DFT results

monoclinic K₄PdPtS₄ (Cm) by DFT-PBEsol => conventional cell volume (20 atoms) 486.3 Å³, volume per atom 24.32 Å³